Computed values

Compound	Space group	Case	Functional	Calculated band gap [eV]
Pd<sub>5</sub>Ge	C2/m, #12	(110) slab, slab thickness = 8.9 Å	DFT (PBEsol)	0.00
BaAg<sub>2</sub>SiTeSe<sub>3</sub>	Cm, #8	-	HSE06 hybrid DFT	1.18
Bi<sub>2</sub>SeCl	R-3m, #166	-	HSE06 hybrid DFT	0.00
LaCoSb2	I4/mmm	-	HSE06 hybrid DFT	0.00
FeIr5	Cmmm	-1.2% uniaxial strain along [100]	r2SCAN meta-GGA	0.00
C<sub>5</sub>H<sub>10</sub>N<sub>2</sub>O<sub>2</sub>	P2<sub>1</sub>/c, #14	-	HSE06 hybrid DFT	5.81
Mg3ZnO4	Pm-3m	at 5 GPa	HSE06 hybrid DFT	4.34
WPtNi<sub>2</sub>Al<sub>4</sub>	R3m, #160	-	DFT (PBEsol)	0.00
La<sub>2</sub>RuSi	R3m, #160	-	PBEsol+DMFT	0.00
BiInS	Pnma	-	HSE06 hybrid DFT	1.02
Li2MoBr6	R-3	-	HSE06 hybrid DFT	0.96
PbIrCl<sub>6</sub>	P-1, #2	-	HSE06 hybrid DFT	1.07
Ca2ZrTiAs4	P2/m	-	HSE06 hybrid DFT	0.00
CaHf<sub>4</sub>Se<sub>8</sub>	R-3m, #166	-	r2SCAN meta-GGA	0.00
ZnIn<sub>2</sub>SnN<sub>4</sub>	I-4, #82	-	HISS	1.49
Hf<sub>2</sub>TaZr<sub>3</sub>GaBi<sub>2</sub>	Amm2, #38	-	DFT (PBEsol)	0.00